Computed values

V2CTe2 (P-3m1) was studied in r2SCAN+rVV10, where its per-atom electron population of the occupied Te(5p) states equals 4.2 and its band center ε_5p − E_F of occupied Te states equals -3.55 eV.